With HSE06, we obtain for trigonal indium aluminum nitride (InAl5N6) in P31m a calculated minimum direct energy gap of 4.397 eV.

Calculations on Au2In2Se3S in Pm with DSH yield a calculated minimum direct energy gap of 3.303 eV.